DFT results

MnPd in P4/mmm by DFT (LDA) (remark: not the ground state) → volume of the unit cell (2 atoms) 27.61 Å³, volume per atom 13.80 Å³